Crystal, Space group, Method, Result
WRuRhIr, Pmmm, r²SCAN, energy above hull 57 meV/atom; cohesive energy 6.95 eV/atom; states at Fermi level 0.40 per eV per atom; unenhanced Sommerfeld coefficient 3.76 mJ/(mol K²); density 16.97 g/cm³; formation energy with spin-orbit coupling -0.238 eV/atom
Ti8Si2C3N3, "P-3m1, #164", r²SCAN, energy above hull 45 meV/atom; cohesive energy 6.53 eV/atom; states at Fermi level 0.31 per eV per atom; unenhanced Sommerfeld coefficient 11.5 mJ/(mol K²); density 4.79 g/cm³
Co5Se8, F-43m, r²SCAN, energy above hull 19 meV/atom; cohesive energy 3.69 eV/atom; states at Fermi level 0.40 per eV per atom; unenhanced Sommerfeld coefficient 12.3 mJ/(mol K²); density 6.37 g/cm³
La2IrAu, R-3m, r²SCAN, energy above hull 39 meV/atom; cohesive energy 5.46 eV/atom; states at Fermi level 0.41 per eV per atom; unenhanced Sommerfeld coefficient 3.84 mJ/(mol K²); density 9.89 g/cm³; formation energy with spin-orbit coupling -0.823 eV/atom
Sc2ZrC2, "R-3m, #166", r²SCAN, energy above hull 8 meV/atom; cohesive energy 6.54 eV/atom; states at Fermi level 0.41 per eV per atom; unenhanced Sommerfeld coefficient 4.80 mJ/(mol K²); density 4.19 g/cm³
Sr2Zn2Ge, "C2/m, #12", r²SCAN, energy above hull 57 meV/atom; cohesive energy 2.52 eV/atom; states at Fermi level 0.37 per eV per atom; unenhanced Sommerfeld coefficient 4.35 mJ/(mol K²); density 4.64 g/cm³
Pd2VTe4, C2/m, r²SCAN, energy above hull 54 meV/atom; cohesive energy 3.53 eV/atom; states at Fermi level 0.55 per eV per atom; unenhanced Sommerfeld coefficient 9.10 mJ/(mol K²); density 7.75 g/cm³; formation energy with spin-orbit coupling -0.385 eV/atom
Mn2Ni, "Pnma, #62", r²SCAN, energy above hull 41 meV/atom; cohesive energy 3.86 eV/atom; states at Fermi level 0.38 per eV per atom; unenhanced Sommerfeld coefficient 2.67 mJ/(mol K²); density 7.21 g/cm³
Zr3Co2, "Immm, #71", r²SCAN, energy above hull 141 meV/atom; cohesive energy 5.42 eV/atom; states at Fermi level 0.94 per eV per atom; unenhanced Sommerfeld coefficient 11.00 mJ/(mol K²); density 7.42 g/cm³
Ag2AuSbSe4, "I-4, #82", r2SCAN+rVV10, energy above hull 124 meV/atom; cohesive energy 3.02 eV/atom; states at Fermi level 0.02 per eV per atom; unenhanced Sommerfeld coefficient 0.48 mJ/(mol K²); density 6.55 g/cm³; formation energy with spin-orbit coupling -0.042 eV/atom
NiInZrSe3, Cmcm, r²SCAN, energy above hull 90 meV/atom; cohesive energy 4.31 eV/atom; states at Fermi level 0.35 per eV per atom; unenhanced Sommerfeld coefficient 4.92 mJ/(mol K²); density 6.12 g/cm³
YCu4Zn8, I4/mmm, r²SCAN, energy above hull 14 meV/atom; cohesive energy 2.65 eV/atom; states at Fermi level 0.41 per eV per atom; unenhanced Sommerfeld coefficient 12.6 mJ/(mol K²); density 7.78 g/cm³